[r²SCAN+U] indium manganite (MnInO3) [No. 9]: ρ_calc = 6.34 g/cc, decomposition energy ΔEd (compound minus competing phases) = 43 meV atom⁻¹
[r²SCAN+rVV10] CsGaB2O5 [C2]: ρ_calc = 3.58 g/cc, decomposition energy ΔEd (compound minus competing phases) = 46 meV atom⁻¹, cohesive energy Ec = 5.83 eV per atom
[r2SCAN meta-GGA] BLiSi [No. 186]: ρ_calc = 2.45 g/cc, decomposition energy ΔEd (compound minus competing phases) = 110 meV atom⁻¹, cohesive energy Ec = 4.25 eV per atom
[r2SCAN meta-GGA] LaAl2 [P6/mmm]: ρ_calc = 4.15 g/cc, decomposition energy ΔEd (compound minus competing phases) = 27 meV atom⁻¹, cohesive energy Ec = 4.22 eV per atom, N(EF) = 0.52 per eV per atom [lab value: LaAl2 (Fd-3m): density 4.74 g/cm³ (X-ray density)]
[r²SCAN+rVV10] Cs3O4Ru [No. 44]: ρ_calc = 4.92 g/cc, decomposition energy ΔEd (compound minus competing phases) = 48 meV atom⁻¹, cohesive energy Ec = 4.00 eV per atom
[r2SCAN meta-GGA] Tb2AlC2H [R-3m]: ρ_calc = 7.27 g/cc, N(EF) = 0.032 per eV per atom
[r2SCAN meta-GGA] TaBS4 [I41/a]: ρ_calc = 5.65 g/cc, decomposition energy ΔEd (compound minus competing phases) = 307 meV atom⁻¹, cohesive energy Ec = 4.85 eV per atom
[r2SCAN meta-GGA] AcPd2Si2 [No. 139]: ρ_calc = 8.53 g/cc, decomposition energy ΔEd (compound minus competing phases) = -25 meV atom⁻¹, cohesive energy Ec = 5.09 eV per atom, N(EF) = 0.47 per eV per atom
[r2SCAN meta-GGA] LiTiRuSb [F-43m]: ρ_calc = 7.59 g/cc, cohesive energy Ec = 4.40 eV per atom
[r2SCAN meta-GGA] monoclinic double perovskite LuO6Sr2Ta: ρ_calc = 7.67 g/cc, decomposition energy ΔEd (compound minus competing phases) = 100 meV atom⁻¹, cohesive energy Ec = 6.67 eV per atom
[r2SCAN meta-GGA] MoO4Sn [No. 198]: ρ_calc = 4.70 g/cc, decomposition energy ΔEd (compound minus competing phases) = 98 meV atom⁻¹, cohesive energy Ec = 5.27 eV per atom
[r2SCAN meta-GGA] B4CoTh [No. 65]: ρ_calc = 8.73 g/cc, decomposition energy ΔEd (compound minus competing phases) = 123 meV atom⁻¹, cohesive energy Ec = 6.41 eV per atom, N(EF) = 0.16 per eV per atom